Simulation summary

crystal  space group  theory  result
Au5 Ge1 Mg1  P4/mmm, #123  r2SCAN  electrons per atom (filled shells, Au 5d) 9.7; band centre from the Fermi level (filled shells, Au 5d) -4.84 eV; electrons per atom (filled shells, Ge 4s) 1.7; band centre from the Fermi level (filled shells, Ge 4s) -8.97 eV; electrons per atom (filled shells, Ge 4p) 3.1; band centre from the Fermi level (filled shells, Ge 4p) -4.37 eV
C₁₂H₁₂I₂N₂Zn  C2/c, #15  r²SCAN+rVV10  electrons per atom (filled shells, N 2p) 3.7; band centre from the valence band top (filled shells, N 2p) -4.86 eV; electrons per atom (filled shells, H 1s) 0.7; band centre from the valence band top (filled shells, H 1s) -5.47 eV; electrons per atom (filled shells, Zn 3d) 10; band centre from the valence band top (filled shells, Zn 3d) -5.51 eV
rock-salt CsBr  Fm-3m  r²SCAN+rVV10  electrons per atom (filled shells, Cs 5p) 6.0; band centre from the valence band top (filled shells, Cs 5p) -6.22 eV; electrons per atom (filled shells, Br 4p) 5.8; band centre from the valence band top (filled shells, Br 4p) -0.26 eV
Au1 Ca2 Cu3 Sn4  P-4m2, #115  r2SCAN  electrons per atom (filled shells, Cu 3d) 9.8; band centre from the Fermi level (filled shells, Cu 3d) -3.28 eV; electrons per atom (filled shells, Au 5d) 9.7; band centre from the Fermi level (filled shells, Au 5d) -5.18 eV; electrons per atom (filled shells, Sn 5s) 1.6; band centre from the Fermi level (filled shells, Sn 5s) -7.52 eV
C36H29N3O8  P1  r²SCAN+rVV10  electrons per atom (filled shells, N 2p) 3.4; band centre from the valence band top (filled shells, N 2p) -4.46 eV
potassium lutetium double phosphate  P2₁/m, #11  r2SCAN  electrons per atom (filled shells, P 3p) 1.1; band centre from the valence band top (filled shells, P 3p) -4.70 eV; electrons per atom (filled shells, O 2p) 5.1; band centre from the valence band top (filled shells, O 2p) -2.38 eV
Cu1 S3 Sn1 Y1  Pnma, #62  r2SCAN  electrons per atom (filled shells, S 3p) 4.8; band centre from the valence band top (filled shells, S 3p) -3.47 eV
B3 H12 Np1  Fm-3c, #226  r2SCAN  electrons per atom (filled shells, Np 6d) 1.6; band centre from the valence band top (filled shells, Np 6d) -5.25 eV; electrons per atom (filled shells, Np 5f) 4.3; band centre from the valence band top (filled shells, Np 5f) -0.12 eV; electrons per atom (filled shells, B 2p) 2.6; band centre from the valence band top (filled shells, B 2p) -4.09 eV